Ru3GeSi2 (P4/mmm); revTPSS; DOS near EF (about ±0.4 eV) 0.164 states/eV per atom
Ag3InSn2 (Cmcm); r2SCAN meta-GGA; absorption cross section per particle volume (C_abs/V) for a small sphere immersed in water, 400 to 700 nm 11 μm²/μm³; absorption cross section per particle volume (C_abs/V) for a small sphere immersed in water, 700 to 1350 nm 2.7 μm²/μm³
NbWSi (Fmmm); PET-OMat-S (machine-learned potential); frequency of the lowest Γ-point optical mode (negative values denote imaginary frequencies) 107.0 cm^-1
SrGdMnGaO6 (P21); r2SCAN+U; E_form -2.78 eV per atom
Ba2GaO3Br (P4/nmm), P = 9 GPa; ωB97X; theoretical smallest direct gap 8.655 eV
Sr3Sc(BO3)3 (R-3); r2SCAN meta-GGA; percent a-axis strain at 1% volumetric strain 0.39; percent expansion of the c axis for 1% volume expansion 0.22
TeSe4 (Cc); r2SCAN+rVV10; me* (10° from [001]) 0.73 m_0; mn* at 10° to the bc-plane normal 2.9 m_0; effective electron mass in the b direction 2.9 m_0
TiBiS2 (P-6m2); PET-OMat-S (machine-learned potential) (remark: without LO-TO splitting); highest Γ-point phonon frequency 374 cm^-1